When cubic double perovskite Sr2AlNbO6 is calculated with DFT-PBEsol, the minimum optical phonon frequency ω_min at the Γ point (imaginary modes negative) is -52.06 cm^-1.
We ran DFT-PBEsol on hexagonal LaCuSi in No. 194 (-3% uniaxial strain along [11-20]) and found that its minimum optical phonon frequency ω_min at the Γ point (imaginary modes negative) is 77.65 cm^-1.